Calculated properties

Formula, Space group, Theory, Result
intermetallic Sr₂Pb, "Cmce, No. 64", r²SCAN, conventional cell volume (Z = 16) 1845 Å³
RbInTe₂ (rubidium indium telluride), "I4/mcm, No. 140", PET-MAD-S 1.6 (machine-learned potential), conventional cell volume 594.5 Å³; number of formula units Z 4
intermetallic HfAgAu₂, "Fm3̄m, No. 225", r²SCAN, conventional cell volume (16 atoms) 289.6 Å³
Au₂HfSe₃ (gold hafnium selenide), "C2/m, No. 12", HSE06, conventional cell volume 580.2 Å³; number of atoms in the cell 24
CoPt2Cu, R3m, EAM (force field), "conventional cell volume (hexagonal axes, Z = 3) 158.8 Å³; volume per atom 13.23 Å³"
K₃InP₂ (potassium indium phosphide), "Ibam, No. 72", r²SCAN, conventional cell volume (24 atoms) 757.0 Å³; volume per atom 31.54 Å³
monoclinic ZrO₂, -, PET-OMAD-S (machine-learned potential), conventional cell volume (12 atoms) 139.3 Å³; volume per atom 11.61 Å³
CsRbGe₂F₆, "Pm, No. 6", GGA-PBEsol, conventional cell volume 210.5 Å³; number of atoms in the cell 10
Tl₃Co₄F₁₃ (thallium cobalt fluoride), "I4/mmm, No. 139", r²SCAN, conventional cell volume (Z = 2) 533.6 Å³
intermetallic BaSrAgZn, "R3m, No. 160", r²SCAN+D3(BJ)-ATM, conventional cell volume (hexagonal axes) 445.4 Å³; number of formula units Z 3
delta-AlO(OH), "Pmn2₁, No. 31", vdW-DF3-opt2, conventional cell volume (8 atoms) 56.96 Å³; volume per atom 7.120 Å³
Ta₄WGe₃ (tantalum tungsten germanide), "I4/mcm, No. 140", r²SCAN, conventional cell volume (32 atoms) 516.5 Å³